* Ag₄CuIn (P3m1, no. 156): r2SCAN meta-GGA conventional cell volume (6 atoms) 104.2 Å³
* Ga₃GeSr (I4mm, no. 107): r2SCAN meta-GGA conventional cell volume (Z = 2) 215.0 Å³
* B₂TaW (C2, no. 5): r2SCAN+SOC conventional cell volume (Z = 2) 85.96 Å³
* Bi₂InTl (P4/mmm, no. 123): DFT (PBEsol) conventional cell volume 117.0 Å³, number of formula units Z 1
* Fe₃Zn (P6₃/mmc, no. 194): DFT (PBEsol) conventional cell volume (8 atoms) 89.52 Å³, volume per atom 11.19 Å³
* AuFeRh (P4/nmm, no. 129): MACE-MPA-0 (machine-learned potential) conventional cell volume 89.88 Å³, number of formula units Z 2, volume per atom 14.98 Å³
* InGaB2P4 (Amm2): DFT (PBEsol) conventional cell volume 264.7 Å³, number of atoms in the cell 16
* AlN₂Ta (P6₃/mmc, no. 194): r2SCAN meta-GGA conventional cell volume 75.28 Å³, number of atoms in the cell 8, volume per atom 9.410 Å³
* C₃GeSi₁₀ (R3m, no. 160): rev-vdW-DF2 conventional cell volume (hexagonal axes) 712.7 Å³, number of formula units Z 3
* Cm₃NiPd₂ (Cmcm, no. 63): r2SCAN meta-GGA conventional cell volume 534.0 Å³, number of atoms in the cell 24, volume per atom 22.25 Å³
* Hf₂O₈SiSn (Imm2, no. 44): DFT (PBE) conventional cell volume 277.6 Å³, number of formula units Z 2
* HfS₈Sn₃ (P3̄m1, no. 164): rev-vdW-DF2 conventional cell volume 276.6 Å³, number of formula units Z 1, volume per atom 23.05 Å³
* zinc telluride (ZnTe) (P6₄22, no. 181): DFT (PBE) conventional cell volume (6 atoms) 158.4 Å³, volume per atom 26.41 Å³
* As₂Ga₃P (I4̄m2, no. 119): PBEsol+D3 conventional cell volume 262.5 Å³, number of formula units Z 2
* Ge₃O₈Sn (Cmmm, no. 65): SevenNet-0 (machine-learned potential) conventional cell volume 250.7 Å³, number of formula units Z 2
* CuIr (Pm3̄m, no. 221): RPBE conventional cell volume (2 atoms) 27.05 Å³, volume per atom 13.53 Å³